Q: What does r2SCAN+D3(BJ) give for SnBr2I2 (space group C2/c, #15) (P = 0.5 GPa)?
A: The longest Sn–neighbour distance in the first coordination sphere is 2.665 Å and the ΔV/V_0 is -5.766 %.